DFT results

Crystal	Symmetry	Method	Remark	Result
La6P5S	C2/m	r²SCAN+rVV10	-	C11 141 GPa; C12 42.6 GPa; C13 56.6 GPa; C22 141 GPa; C23 56.7 GPa; C33 127 GPa
intermetallic Sc2IrPtIn4	Amm2	r²SCAN	-	C11 146 GPa; C12 84.3 GPa; C13 74.3 GPa; C22 108 GPa; C23 94.3 GPa; C33 143 GPa
C16H10CoN12	C2/m	r²SCAN+rVV10	-	C11 41.8 GPa; C12 19.4 GPa; C13 5.9 GPa; C22 40.9 GPa; C23 -0.3 GPa; C33 23.7 GPa
Zr2Ni3Si5 (zirconium nickel silicide)	Ibam	r²SCAN	-	C11 229 GPa; C12 173 GPa; C13 145 GPa; C22 283 GPa; C23 99.5 GPa; C33 248 GPa
Ba3MgSn3	C2/m	r²SCAN	-	C44 28.7 GPa; C55 17.8 GPa; C66 19.7 GPa; C15 -2.2 GPa; C25 0.8 GPa; C35 -0.9 GPa
intermetallic Ca3Pd2Pt	P4/mmm	r²SCAN	-	C11 93.6 GPa; C12 53.5 GPa; C13 53.3 GPa; C33 91.8 GPa; C44 30.2 GPa; C66 31.0 GPa
intermetallic LaRhSn2	Cmcm	r²SCAN	-	C11 143 GPa; C12 63.2 GPa; C13 50.9 GPa; C22 150 GPa; C23 56.5 GPa; C33 189 GPa
Mn2FeSbO6	P2_1/c	r²SCAN+U	-	C46 -0.5 GPa
Li4Zn(NH2)6	C222_1	r²SCAN	-	C11 37.8 GPa; C12 11.0 GPa; C13 9.9 GPa; C22 61.8 GPa; C23 12.1 GPa; C33 40.0 GPa
FeCuSb	P4/nmm	r²SCAN	-	C11 152 GPa; C12 99.2 GPa; C13 66.5 GPa; C33 187 GPa; C44 47.4 GPa; C66 59.3 GPa
SmCuS2 (samarium copper sulfide)	P2_1/c	r²SCAN	-	C44 47.8 GPa; C55 39.4 GPa; C66 55.1 GPa; C15 5.0 GPa; C25 -1.1 GPa; C35 -6.4 GPa
LaYAgAl	P4mm	r²SCAN	-	C11 80.5 GPa; C12 38.9 GPa; C13 51.1 GPa; C33 92.1 GPa; C44 31.6 GPa; C66 46.9 GPa
intermetallic Ba3Zn2In3	Cmcm	r²SCAN	-	C44 12.1 GPa; C55 25.1 GPa; C66 11.8 GPa
SiSe2	P21/c	r²SCAN+rVV10	-	C44 17.6 GPa; C55 2.8 GPa; C66 11.0 GPa; C15 2.3 GPa; C25 -1.0 GPa; C35 -4.5 GPa
intermetallic Y6ScZn2	C2/m	r²SCAN	-	C46 -3.2 GPa
Ce2Rh15Si7	Pm-3m	r²SCAN	-	C11 300 GPa; C12 183 GPa; C44 70.6 GPa
Y4CS2	Cmmm	r²SCAN	-	C11 126 GPa; C12 48.7 GPa; C13 60.9 GPa; C22 167 GPa; C23 29.4 GPa; C33 171 GPa
AuTeCl7	P-1	r²SCAN+rVV10	-	C45 1.8 GPa; C46 -1.1 GPa; C56 -1.4 GPa
NaAuBr4·2H2O	Pnma	r²SCAN+rVV10	-	C44 1.9 GPa; C55 12.2 GPa; C66 7.4 GPa
Y2GaSi (yttrium gallium silicide)	P2_1/m	r²SCAN	-	C44 83.2 GPa; C55 56.3 GPa; C66 56.2 GPa; C15 -6.3 GPa; C25 6.5 GPa; C35 -4.6 GPa
CsNi2S3 (cesium nickel sulfide)	P-3m1	r²SCAN	-	C11 93.8 GPa; C12 27.9 GPa; C13 16.6 GPa; C33 38.1 GPa; C44 9.6 GPa; C14 1.5 GPa
TmZrSb (thulium zirconium antimonide)	I4/mmm	r²SCAN	-	C11 118 GPa; C12 69.9 GPa; C13 51.8 GPa; C33 170 GPa; C44 43.4 GPa; C66 64.0 GPa
MgCu4Sn-type GdMgNi4	-	r²SCAN	-	C11 198 GPa; C12 98.4 GPa; C44 70.1 GPa
clinopyroxene zinc metasilicate	-	r²SCAN	-	C11 126 GPa; C12 45.0 GPa; C13 63.7 GPa; C22 123 GPa; C23 92.5 GPa; C33 298 GPa
HfTi5C4 (hafnium titanium carbide)	C2/m	r²SCAN	-	C46 1.9 GPa
intermetallic YCoGa	Pnma	r²SCAN	-	C44 52.0 GPa; C55 50.9 GPa; C66 51.3 GPa
InNbTeO5(TeO3)	Pca2_1	r²SCAN	-	C44 19.0 GPa; C55 36.3 GPa; C66 49.0 GPa
yttrium calcium oxyborate (Ca4YO(BO3)3)	Cm	r²SCAN	-	C11 181 GPa; C12 71.0 GPa; C13 84.4 GPa; C22 185 GPa; C23 71.2 GPa; C33 169 GPa
BaBi2F8	C2/m	r²SCAN	elastically unstable	C44 13.3 GPa; C55 30.2 GPa; C66 -1.1 GPa; C15 0.2 GPa; C25 -5.9 GPa; C35 -13.3 GPa
Ca2ScPt3Si4 (calcium scandium platinum silicide)	P-4m2	r²SCAN	-	C11 163 GPa; C12 77.1 GPa; C13 103 GPa; C33 177 GPa; C44 45.8 GPa; C66 37.4 GPa
intermetallic Pd2Pt3Cu	P-3m1	r²SCAN	-	C11 348 GPa; C12 162 GPa; C13 153 GPa; C33 315 GPa
La3FeSn	P4mm	r²SCAN	-	C11 74.7 GPa; C13 28.4 GPa; C33 110 GPa; C66 36.9 GPa